Simulation summary

| compound | space group | case | functional | remark | result |
|---|---|---|---|---|---|
| CoRhAs | #62 | - | r2SCAN meta-GGA | - | incompressibility 203 GPa |
| Sr2Cu0.5Pd0.5O3 | #71 | random mixed crystal | r2SCAN meta-GGA | - | mean absolute spin magnetic moment within Cu atomic spheres 0.49 Bohr magnetons |
| RuZrVN2 | R3m | - | PET-OMat-S (machine-learned potential) | - | incompressibility 202 GPa |
| Y3Si2S8At | C2/c | - | r2SCAN meta-GGA | - | V_zz at the Si nucleus -1.10 ×10²¹ V/m²; EFG asymmetry parameter η at the Si site 0.29; V_zz at the At nucleus -55.8 ×10²¹ V/m²; EFG asymmetry parameter η at the At site 0.19 |
| Ga2Se5 | #12 | Se-site vacancy (VSe), Wyck. 4i, x/a = 0.41, y/b = 0, z/c = 0.12 | r2SCAN+rVV10 with HSE06 band edges | By its imaginary polar vibration the perfect crystal would distort at 0 K, and these numbers are for the undistorted form | number of unpaired electrons per defect of charge +1 1; number of unpaired electrons per defect of charge 0 0.00; number of unpaired electrons per defect of charge -1 1; number of unpaired electrons per defect of charge -2 0.00 |
| In2Ge2O7 | #227 | Ru replacing Ge (RuGe), 1-in-8 replacement | r2SCAN+rVV10 | doubtful: it includes the strain energy of another functional's geometry | substitutional energy 2.48 eV |
| DyPtAu | #63 | (010) surface plane | r2SCAN meta-GGA | - | surface energy per unit area 1.15 J m-2 |
| Ca2As2O7 | #5 | - | HSE06 hybrid DFT | - | theoretical bandgap 5.72 eV |
| Co3NiAlGe3 | #146 | - | r2SCAN meta-GGA | - | incompressibility 184 GPa |
| MgAl2GeN4 | #121 | (100) surface plane, t_film = 9.0 Å | DFT-LDA | - | E_vac − E_CBM 6.16 eV |
| Sc2BiSe | P63/mmc | (20-21) surface | r2SCAN+rVV10 | - | surface energy per unit area 1.01 J m-2 |
| TlSH | #63 | - | r2SCAN + SOC | - | valence-band spin splitting 0.00 meV; valence-band spin-splitting constant 0.00 eV Å; magnitude of the conduction-band spin splitting 0.00 meV; SOC-induced spin-splitting parameter α (conduction band) 0.00 eV Å |